First-principles data

Formula  Symmetry  Theory  Result
Y2HfS5  Cmcm  r2SCAN+rVV10  energy above the ground-state hull 116 meV/atom; E_coh per atom 5.94 eV atom⁻¹; mass density 4.03 g/cc; spin-orbit-corrected formation energy per atom -2.090 eV atom⁻¹
Au2GeSb  No. 166  r²SCAN  absorption cross section per unit volume of a small sphere in water from 400 to 700 nm 7.1 μm²/μm³; absorption cross section per unit volume of a small sphere in water from 700 to 1350 nm 1.7 μm²/μm³